DFT results

formula & symmetry & theory & result \\
\hline
HfMo & Fd$\bar{3}$m, cubic & r²SCAN & unit-cell volume (16 atoms) 289.1 Å³; volume per atom 18.07 Å³ \\
barium aluminum niobate & Fm$\bar{3}$m, cubic & SevenNet-l3i5 (machine-learned potential) & unit cell volume (40 atoms) 526.0 Å³ \\
LaPt2Si & Cmcm & r²SCAN & conventional cell volume (Z = 4) 319.8 Å³ \\
yttrium disulfide & P2$_1$/c, monoclinic & r2SCANh & cell volume V (12 atoms) 242.0 Å³ \\
V$_4$WFe & Cmmm, orthorhombic & GGA-PBEsol & volume of the conventional unit cell (Z = 2) 153.6 Å³ \\
europium oxychloride & P4/nmm, tetragonal & r2SCAN+rVV10 & unit cell volume (6 atoms) 157.0 Å³; volume per atom 26.16 Å³ \\
RhCo & C2/m, monoclinic & MACE-MPA-0 (machine-learned potential) & unit cell volume 103.0 Å³; number of atoms in the cell 8; volume per atom 12.88 Å³ \\
Ga$_7$AlP$_8$ & F$\bar{4}$3m, cubic & r²SCAN & volume of the unit cell 1297 Å³; number of formula units Z 4; volume per atom 20.27 Å³ \\
Bi$_3$B$_4$Br$_5$ & P1, triclinic & r2SCAN+rVV10 & cell volume V (36 atoms) 960.8 Å³ \\
PdPtS$_2$ & I4$_1$22, tetragonal & PET-OMat-S (machine-learned potential) & cell volume (16 atoms) 306.7 Å³ \\
ZnGeN2 & P-6m2 & PBE+D3(BJ) & volume of the conventional unit cell (4 atoms) 51.71 Å³; volume per atom 12.93 Å³ \\
Al3Pt2 & P-3m1 & GGA-PBE & unit cell volume 81.39 Å³; number of atoms in the cell 5 \\
In$_2$Al$_4$AsPSb$_4$ & Cm, monoclinic & PET-OMAD-S (machine-learned potential) & unit-cell volume (24 atoms) 675.1 Å³ \\
Ge6SeS5 & Cm & r2SCAN+rVV10 & cell volume (Z = 2) 520.2 Å³ \\
Nb2AsP & Imm2 & CHGNet 0.3.0 (machine-learned potential) & unit cell volume 135.8 Å³; number of atoms in the cell 8 \\
CaZn3S4 & P63/mmc & r²SCAN & unit cell volume (16 atoms) 284.6 Å³ \\
Co$_2$TiSi$_2$ & I4/mmm, tetragonal & HISS+SOC & unit cell volume 121.5 Å³; number of atoms in the cell 10; volume per atom 12.15 Å³ \\
InSiTe3 & P-31m & r2SCAN+D3(BJ) & unit cell volume (Z = 2) 312.8 Å³ \\
RbTlSnF6 & P3m1 & GGA-PBE & unit cell volume 165.6 Å³; number of formula units Z 1 \\
LaGaTeSe & Pm, monoclinic & HSE & unit cell volume 325.8 Å³; number of atoms in the cell 12; volume per atom 27.15 Å³ \\
Ba2LaTaO6 & C2/m & GGA-PBEsol & unit cell volume 318.4 Å³; number of formula units Z 2 \\
Li$_6$OTe$_2$ & Fm$\bar{3}$m, cubic & r²SCAN & cell volume V (36 atoms) 630.2 Å³; volume per atom 17.51 Å³ \\
In$_2$Sn$_2$BiSb & P$\bar{4}$m2, tetragonal & SOGGA & cell volume (6 atoms) 187.9 Å³ \\
TiTaC2 & R-3m & GGA-PBEsol & volume of the unit cell (hexagonal axes, Z = 3) 125.6 Å³ \\